DFT results

When TiCo2Al2 in R3m (-3% strain applied along the [0001] axis) is calculated with r2SCAN, the net moment is 0.4 μB/atom.